DFT results

compound & space group & functional & volume per atom [Å³/atom] \\
\hline
Zr$_2$HfC$_3$ & P$\bar{3}$m1 & rev-vdW-DF2 & 12.9 \\